First-principles data

Formula & Symmetry & Functional & Remark & Signed distance to the hull of all other phases (positive above) [meV per atom] \\
\hline
Ti6VTc3O20 & I41md & r²SCAN+U & - & 13 \\
BaZn2N2 & I41/amd & r²SCAN & - & 66 \\
Sr2Ca5Zn2As2Se6 & P-3m1, no. 164 & r²SCAN+rVV10 & - & 8 \\
Ba3Mg4Ir4 & I4/mmm, no. 139 & r²SCAN+rVV10 & with spin-orbit coupling & 78 \\